Simulation summary

[DFT (PBEsol)] TiPtPd2 (P4/mmm): resistivity times mean free path, ρλ (mean over directions) = 37.21 10⁻¹⁶ Ω m², resistivity times mean free path, ρλ (in the basal plane) = 34.81 10⁻¹⁶ Ω m², resistivity times mean free path, ρλ (along c) = 43.17 10⁻¹⁶ Ω m², Poisson's ratio (Hill average) = 0.286, longitudinal speed of sound in a polycrystal = 5.407 km/s, transverse speed of sound in a polycrystal = 2.958 km/s
[DFT (PBEsol)] ZrAgGa (I4mm): resistivity times mean free path, ρλ (mean over directions) = 15.82 10⁻¹⁶ Ω m², resistivity times mean free path, ρλ (in the basal plane) = 13.62 10⁻¹⁶ Ω m², resistivity times mean free path, ρλ (along c) = 23.32 10⁻¹⁶ Ω m², Poisson's ratio (Hill average) = 0.311, longitudinal speed of sound in a polycrystal = 4.673 km/s, transverse speed of sound in a polycrystal = 2.447 km/s